ZnSiPSb [Cc] was studied in HSE, where its computed band gap E<sub>g</sub> equals 1.46 eV.